{"formula": "GdNaCs2Cl6", "sg": "Fm-3m, cubic", "case": "anion: Cl, start: crystal", "xc": "r²SCAN", "hydrolysis reaction energy ΔE for HCl generation [eV per H₂O]": 0.40}